Simulation summary

formula & space group & theory & result \\
\hline
Mg$_2$Rh$_3$Sn & Cmmm & r²SCAN & unit cell volume 183.7 Å³; number of formula units Z 2; volume per atom 15.31 Å³ \\
Li2VH4 & Pbam & r²SCAN & cell volume (14 atoms) 115.6 Å³ \\